Nb2BN [Cmcm, no. 63], (110) facet, terminated by Nb over N, Nb and B by r2SCAN meta-GGA → surface energy 3.33 J/m²
strontium chlorapatite (Sr5(PO4)3Cl), (0001) facet by r2SCAN meta-GGA (remark: may be polar) → surface energy 1.20 J/m²
Hf [P63/mmc], (10-10) surface, ending in half a plane of Hf over Hf by r2SCAN meta-GGA → surface energy 1.98 J/m²
rhombohedral LaFeO3 [R-3c], (10-14) surface, ending in O over LaFeO by r²SCAN+U → surface energy 1.13 J/m²